We ran DFT (PBEsol) on AlB2-type lutetium diboride (LuB2) and found that its isotropically averaged linear thermal expansion coefficient (TEC) at room temperature is 5.995 ×10⁻⁶ K⁻¹, its mode-averaged Grüneisen parameter at room temperature is 1.256, its Cp at room temperature is 53.28 J/(mol K) and its entropy S at T = 298.15 K is 49.86 J/(mol K).